Simulation summary

Nd$_5$CSe$_4$ (I4/m) by r²SCAN+rVV10 → density 6.94 g/cm³, energy above competing phases 24 meV/atom, states at Fermi level 0.43 per eV per atom
SnMnZr (P4/nmm) by DFT-r2SCAN → density 7.17 g/cm³, cohesive energy 4.46 eV/atom, states at Fermi level 0.488 per eV per atom
Be$_2$Ge$_2$Sb$_3$P (C2) by DFT-r2SCAN → density 5.01 g/cm³, energy above competing phases 53 meV/atom, cohesive energy 3.35 eV/atom
Cd3Te2Se (Imm2) by r²SCAN+rVV10 → density 5.73 g/cm³, energy above competing phases 8 meV/atom, cohesive energy 2.53 eV/atom
AlRhNiMn$_4$Ge (Pmm2) by DFT-r2SCAN → density 7.43 g/cm³, energy above competing phases 73 meV/atom, cohesive energy 4.18 eV/atom, states at Fermi level 0.56 per eV per atom
Ca$_2$SiO$_4$ (Pbcm) by DFT-r2SCAN → density 3.12 g/cm³, energy above competing phases 28 meV/atom, cohesive energy 6.18 eV/atom; vs experiment: Ca2SiO4 (II, orthorhombic): density 3.28 g/cm³ (298 K)
CoCu$_2$SiO$_5$ (C2/m) by r²SCAN+U → density 4.74 g/cm³, energy above competing phases 23 meV/atom
ScDyP$_2$ (R$\bar{3}$m) by DFT-r2SCAN → density 5.39 g/cm³, energy above competing phases 17 meV/atom, states at Fermi level 0.09 per eV per atom
non-crystalline hafnium lanthanum oxynitride (Hf$_{0.51}$La$_{0.49}$O$_{1.481}$N$_{0.183}$) by r²SCAN+rVV10 (remark: a learned potential made the glass) → density 7.769 g/cm³, Young's modulus 103.436 GPa, mean coordination of the cations 6.336, mean bond length 2.314 Å, formation energy -3.504 eV/atom
VGe2 (Pnma) by DFT-r2SCAN → density 7.155 g/cm³, mean distance to the nearest neighbour 2.557 Å, lattice constant a 6.267 Å, lattice constant b 3.413 Å, lattice constant c 8.516 Å, mean distance from the V site to its 9 nearest neighbours 2.640 Å
alpha-As$_2$Te$_3$ by vdW-DF3-opt2 → density 6.18 g/cm³, energy above competing phases -10 meV/atom; vs experiment: density 6 g/cm³ (300 K)
TiNb5C4 (C2/m) by DFT-r2SCAN → density 7.23 g/cm³, energy above competing phases 48 meV/atom, cohesive energy 7.37 eV/atom, states at Fermi level 0.38 per eV per atom